Compound & Symmetry & Case & Theory & Remark & Result \\
\hline
CsNiBr$_{3}$ & P6$_{3}$/mmc & - & r2SCAN+U+rVV10 & - & bulk modulus 20 GPa \\
CaPt$_{3}$O$_{6}$ & Cmmm & n-type carriers & HSE06+SOC & - & highest power factor over relaxation time (300 K) 10 ×10¹⁰ W/(m K² s); highest power factor over relaxation time (600 K) 29 ×10¹⁰ W/(m K² s); highest power factor over relaxation time (900 K) 46 ×10¹⁰ W/(m K² s) \\
SrGe$_{7}$P$_{12}$ & R-3 & - & r2SCAN & - & formation energy -0.18 eV per atom \\
NASICON-type Na$_{4}$Zr$_{2}$Si$_{3}$O$_{12}$ & - & - & HSE06 & - & computed band gap 6.10 eV \\
YZrIr$_{2}$Ga$_{4}$ & Amm2 & - & r2SCAN & - & field gradient Vzz (Y) -7.49 ×10²¹ V/m²; field gradient's asymmetry (Y) 0.63; field gradient Vzz (Zr) -8.11 ×10²¹ V/m²; field gradient's asymmetry (Zr) 0.60; quadrupole coupling size (Zr) 34.5 MHz; highest NQR line (Zr) 9.77 MHz \\
TlNiAsO$_{4}$ & R-3 & - & r2SCAN+U & - & formation energy -1.37 eV per atom \\
Cu$_{5}$ZnSe & P4/mmm & - & r2SCAN & - & resistivity at 300 K 13.3 μΩ cm \\
K2P & R-3m & - & r2SCAN+rVV10 & - & electron mass (in the ab plane) 0.27 m_e; electron mass (along c) 0.56 m_e \\
MgZn$_{7}$O$_{8}$ & Cm & substitutional Al on the Zn site, Wyck. 2a, frac. coords. 0.58 0 0.67 & HSE06 & further charges may be stable & transition level above valence band (+1/0) 2.77 eV; transition level below conduction band (+1/0) 0.04 eV \\
Sc$_{3}$CuO (010) surface & Cmcm & - & r2SCAN & - & surface energy 1.47 J/m² \\
SrPb$_{2}$Sb$_{2}$ & R-3m & - & r2SCAN+rVV10 & - & states at the Fermi level 0.008 per eV per atom \\
Ba2Zn3Sb2O2 & I4/mmm & - & r2SCAN & - & states at the Fermi level 0.026 per eV per atom \\